Calculated properties

[hybrid DFT (HSE06)] Ir2GaAl [P4/mmm]: energy of formation = -0.88 eV per atom